Simulation summary

Y2MgPt2 (Immm, no. 71) | r2SCAN | volume of the unit cell 215.3 Å³ | number of formula units Z 2
1T-PtSe2 (P-3m1, no. 164) | LDA | cell volume 57.58 Å³ | number of atoms in the cell 3
ScYAl2N4 (P-42m) | PBE | unit cell volume 107.3 Å³ | number of formula units Z 1
Cs2Hg3S4 (Ibam, no. 72) | HSEsol | volume of the unit cell 1037 Å³ | number of formula units Z 4 | volume per atom 28.81 Å³